First-principles data

- Na3AlTe3 [P2_1/c, No. 14]: r2SCAN+rVV10 occupation n_3p per Al atom 2.0, occupation n_5s per Te atom 1.7, mean energy of the filled tellurium 5s states measured from the valence band edge -10.06 eV, occupation n_5p per Te atom 4.9, mean energy of the filled tellurium 5p states measured from the valence band edge -1.36 eV